First-principles data

At the DFT (r2SCAN) level, La4SiO8 [Pnma] shows an elastic stiffness C11 of 132 GPa, an elastic stiffness C12 of 86.4 GPa, an elastic stiffness C13 of 93.6 GPa, an elastic stiffness C22 of 198 GPa, an elastic stiffness C23 of 98.1 GPa and an elastic stiffness C33 of 223 GPa.